Calculated properties

Crystal & Space group & Case & Method & Remark & Result & experiment \\
\hline
NaIrS2 & #160 & - & evGW0@r2SCAN & - & calculated band gap 1.8 eV & - \\
Rb6Si2O7 & #14 & calculated at 300 K & DFT-r2SCAN & - & b-axis lattice thermal conductivity 0.73 W/m·K; c-axis lattice thermal conductivity 0.67 W/m·K & - \\
YZnGa3 & #5 & - & DFT-r2SCAN & elastically unstable & C44 11.9 GPa; C55 30.4 GPa; C66 22.4 GPa; C15 1.1 GPa; C25 -3.3 GPa; C35 -9.2 GPa & - \\
2H-MoSe2 & - & As incorporated on the Se sublattice, in the growth regime where the defect forms most readily & r2SCAN+rVV10 with HSE06 band edges & - & formation energy in the 0 charge state with the Fermi level at the valence band maximum 0.97 eV; formation energy in the -1 charge state with the Fermi level at the valence band maximum 1.05 eV & - \\
Ba2Zn2As3 & #12 & - & r2SCAN+rVV10 & - & vibrational Helmholtz energy A_vib at 50 K 22 meV per atom; vibrational Helmholtz energy A_vib at 100 K 16 meV per atom; vibrational Helmholtz energy A_vib at 200 K -9 meV per atom; vibrational Helmholtz energy A_vib at 298 K -45 meV per atom; vibrational Helmholtz energy A_vib at 600 K -202 meV per atom; vibrational Helmholtz energy A_vib at 1000 K -469 meV per atom & - \\
Mn2Ru & #227 & - & DFT-r2SCAN & - & NN Mn–Mn separation 2.41 Å; closest Mn–Ru contact distance 2.83 Å & - \\
TiTa4Mo5 & #123 & - & DFT-PBEsol & - & minimum optical phonon frequency ω_min at the Γ point (imaginary modes negative) 38.82 cm⁻¹ & - \\
InGa7N8 & Cm & N on In's site & DD-RSH-CAM & - & E(2+/+) - E_VBM 1.06 eV; E_CBM - E(2+/+) 2.01 eV; E(+/0) - E_VBM 2.21 eV; E_CBM - E(+/0) 0.86 eV & - \\
PdAuSe2 & R-3m & - & DFT-r2SCAN & - & total DOS at the Fermi energy calculated with SOC 0.53 per eV per atom & - \\
RhBr2Cl & #70 & - & r2SCAN+rVV10 & - & principal component of the electric field gradient at the chlorine site -20.0 ×10²¹ V/m²; chlorine electric field gradient (EFG) asymmetry parameter 0.32; Cl NQCC (absolute value) 39.6 MHz; Cl NQR frequency ν_NQR (highest line) 20.1 MHz & - \\
BP & #186 & - & r2SCAN+rVV10 & - & ΔEf -0.5 eV per atom & BP (phase not stated): formation enthalpy = -27.6 kcal/mol, or -0.598 eV/atom (298 K, crystalline, fluorine bomb calorimetry) \\
AgAu6Ge & #123 & - & DFT-r2SCAN & - & unscreened free-electron (Drude) plasma energy 5.80 eV; plasmonic quality factor −ε1/ε2 at 633 nm 0.93; fraction of incident sunlight absorbed by an opaque specimen 28 %; fraction of daylight transmitted by a 10-nm-thick film 31 %; bandwidth of hyperbolic dispersion 0.00 eV; average interband ε₂ between 800 and 2500 nm 57 & - \\
Ca6LaZn2 & #12 & - & DFT-r2SCAN & - & C46 -2.4 GPa & - \\
NbCoPt2 & #59 & - & DFT-r2SCAN & metallic, and in good metals electrons carry most of the heat & bulk-to-shear modulus ratio 2.38; longitudinal wave velocity 4.98 km/s; transverse sound velocity 2.58 km/s; vm 2.89 km/s; Debye temperature θD 351 K; κph,min 0.94 W/m·K & - \\
B-V2O5 & C2/c & electrons & r2SCAN + spin-orbit coupling & - & thermopower at 900 K for a doping level of 1e+18 cm⁻³ -765 μV/K; thermopower at 900 K for a doping level of 1e+19 cm⁻³ -568 μV/K; thermopower at 900 K for a doping level of 1e+20 cm⁻³ -370 μV/K; thermopower at 900 K for a doping level of 1e+21 cm⁻³ -180 μV/K & - \\
4H-SiC & #186 & P–S defect pair (P_{Si}–S_{C}) & DFT-r2SCAN & - & lowest obtained energy ΔE_min at 3.61 Å defect spacing and charge +3, measured from the closest-pair configuration -0.59 eV & - \\
ZrTiZn & #123 & - & DFT-r2SCAN & - & average volume per atom 18 Å³ per atom & - \\
Ca2Pt2Al & #15 & (0 0 1) surface plane, terminated by Ca over 2 Pt & DFT-r2SCAN & - & work function φ 2.5 eV & - \\
antiferroelectric KCN & - & - & DFT (LDA) & in the model cell's axes, which needn't be the real crystal's & second-order elastic constant C11 34.3 GPa; second-order elastic constant C12 4.3 GPa; second-order elastic constant C13 28.1 GPa; second-order elastic constant C33 51.4 GPa; second-order elastic constant C44 2.5 GPa; second-order elastic constant C66 4.0 GPa & - \\
Ba8PdAu2 & #12 & - & DFT-r2SCAN & - & mean Bader charge on barium atoms 0.74 e; mean Bader charge on palladium atoms -2.05 e; mean Bader charge on gold atoms -1.94 e & - \\
Ti5IrZn4 & #123 & - & DFT-r2SCAN & - & ΔEf -0.4 eV per atom & - \\
rutile RuO2(101)/InSe(0001) [P6_3/mmc] interface & - & - & r2SCAN+rVV10 & this method failed a lab check: work of separation & W_sep 0.362 J/m² & - \\
La4YPd15 & #123 & - & DFT-r2SCAN & - & ΔEf -0.8 eV per atom & - \\
NaLaAuSb & #216 & using the NaLaAuBi cell parameters & MGGAC & - & calculated band gap 0.5 eV & - \\